When Cu2GaBSe4 in I-4 is calculated with r2SCAN, the formation energy is -0.37 eV/atom. We ran r2SCAN+U on TlCaVF6 in Imma and found that its formation energy is -3.26 eV/atom. We ran r2SCAN on La5Rh4Si10 in P4/mbm and found that its formation energy is -0.80 eV/atom. When Rb5NaS2Te in P4/mmm is calculated with LDA, the formation energy is -1.00 eV/atom.